Simulation summary

ScHf3C2Se2 (P3m1) by r2SCAN => absorption of a small sphere in water (400 to 700 nm) 18 μm²/μm³, absorption of a small sphere in water (700 to 1350 nm) 6.1 μm²/μm³
Y6SiP2Se3 (C2/m) by r2SCAN => states at the Fermi level 0.30 per eV per atom
ScZr2Pd3 (P4/mmm) by r2SCAN => unscreened plasma energy of free electrons 5.17 eV, least unscreened plasma energy over polarisations 4.22 eV, lowest plasmon 11.23 eV, plasmonic quality −ε1/ε2 at 633 nm 1.2, sunlight absorbed by an opaque piece 35 %, daylight through a 10 nm film 55 %
KC3O4N5 (P21/c) by r2SCAN => electrons per atom (filled shells, N 2p) 2.6, band centre from the valence band top (filled shells, N 2p) -5.15 eV
C7H11NO8Sr (P-1) by HSE06 => computed least direct gap 4.90 eV, computed band gap with spin-orbit coupling 4.85 eV
Sr3BiN(110) [Pm-3m] covered by CaF2(110) [Fm-3m] by r2SCAN+rVV10 => work of separation 0.659 J/m², shortest distance across 2.50 Å, interface dipole -0.333 eV
YPtGe2 (Immm), neutral Ge vacancy, site 8l at 0 0.35 0.2, Ge-rich by r2SCAN => formation energy 1.03 eV
BaZrO3(100) [Pm-3m] covered by AlP(110) [F-43m] by r2SCAN+rVV10 => work of separation 0.904 J/m², shortest distance across 1.76 Å, interface dipole 1.48 eV
TlPu(CO3)2 (C2/c) by r2SCAN => electron density of states mass 35 m_e, effective density of conduction states at 300 K 5.1e+21 per cm³, distance to the next conduction band of its spin 0.00 eV, hole density of states mass 33 m_e, effective density of valence states at 300 K 4.8e+21 per cm³, distance to the next valence band of its spin 0.00 eV
MgCdSi2As4 (I-4), Al_{Mg} by HSE06 => transition level above valence band (+1/0) 1.86 eV, transition level below conduction band (+1/0) 0.03 eV
Ge4Te9 (Pca21) by r2SCAN+rVV10 => electron mass (along a) 0.39 m_e, electron mass (along c) 1.6 m_e, electron mass (along b) 1.7 m_e
Sr3ZnSb2O9 (P-3m1) by r2SCAN => shear modulus 79 GPa, Young's modulus 201 GPa
gamma′-gallium(II) selenide by r2SCAN+D3(BJ) => lattice constant a 3.763 Å, lattice constant c 24.04 Å, density 5.025 g/cm³, mean distance to the nearest neighbour 2.441 Å, shortest distance from Ga to another atom 2.422 Å [experiment: GaSe (hexagonal (lamellar)): density = 5.01 g/cm³]
SrCaSn2P2 (P4mm) by r2SCAN+rVV10 => states at Fermi level with spin-orbit coupling 0.25 per eV per atom
Ba2Ca2Bi2Se (I4/mmm) by r2SCAN+rVV10 => electrons per atom (filled shells, Ba 5p) 6.0, band centre from the valence band top (filled shells, Ba 5p) -13.94 eV, electrons per atom (filled shells, Bi 6s) 1.9, band centre from the valence band top (filled shells, Bi 6s) -9.63 eV, electrons per atom (filled shells, Bi 6p) 4.9, band centre from the valence band top (filled shells, Bi 6p) -1.08 eV
TbMn2O5 (Pbam) by r2SCAN+U (remark: 4f levels left out) => energy above hull 0.0 meV/atom, density 6.57 g/cm³, net moment without 4f moments 0.00 μB per formula unit [experiment: density = 6.52 g/cm³ (X-ray)]
zinc-blende gallium(III) arsenide, (O_{As} + Si_{Ga}) complex by HSE06 => binding energy (positive if they attract) (O_As(+1) + Si_Ga(+1) → O_As–Si_Ga(+2)) 0.17 eV
CdSc2Se4 (Fd-3m), interstitial Se by HSE06 => transition level above valence band (+1/0) 0.15 eV, transition level below conduction band (+1/0) 1.21 eV
Ba3Ni3Ga8 (Immm) by r2SCAN => colour CIELAB (L*) 77, colour CIELAB (a*) 1, colour CIELAB (b*) 6, colour CIELAB (C*) 6
LaRuIrAsP (C222) by MS0 => density of states within about 0.4 eV of the Fermi level 0.453 states/eV per atom
Ba2Pt4InAs3 (P-4m2) by r2SCAN => reflectance (450 nm) 36 %, reflectance (550 nm) 50 %, reflectance (633 nm) 53 %, reflectance (650 nm) 54 %
La2Ag (I4/mmm) by r2SCAN => resistivity times mean free path along worst axis 22.8 ×10⁻¹⁶ Ω m², spin polarisation of current -18 %
NaBaRhH6 (F-43m) by HSE06 => computed least direct gap 4.37 eV, computed band gap with spin-orbit coupling 4.32 eV, computed least direct gap with spin-orbit coupling 4.34 eV
G-phase Ta6Ni16Ge7 by r2SCAN => interband ε2 (3 eV) 14, interband ε2 (5 eV) 9.0
Na2SnBr6 (P-31m) by r2SCAN+rVV10 => energy above hull 8 meV/atom, cohesive energy 2.84 eV/atom, density 3.85 g/cm³, formation energy with spin-orbit coupling -1.214 eV/atom
bixbyite indium(III) oxide by r2SCANh => magnetic moment 0.00 μB/atom
La4Sc4Ge4CN (Cmmm), +0.8% [100] uniaxial strain by r2SCAN => lattice constant a 6.344 Å, lattice constant b 15.98 Å, lattice constant c 6.286 Å, density 5.483 g/cm³, mean distance to the nearest neighbour 2.563 Å, shortest distance from Sc to its first shell of neighbours 2.220 Å
Rb2MgCdF6 (Fm-3m) by r2SCAN => distance to the next valence band 0.00 eV
Sn2GePb (I-42d) by HSE06 => computed band gap 0.00 eV
YNi on Si(001) by r2SCAN => interface energy -0.77 J/m²
Na4CdGe2Se6 (C2) by r2SCAN => electron effective mass 0.78 m_e
BaHgSe2 (Pmc21), Se_{i}, in the growth regime where the defect forms most readily by r2SCAN+rVV10 with HSE06 band edges (remark: further charges may be stable) => formation energy with Fermi level in mid gap 0.96 eV